Computed values

Calculations on Cs4RuO4 (space group C2/m) with PBEsol yield a cell volume V (Z = 2) of 427.4 Å³.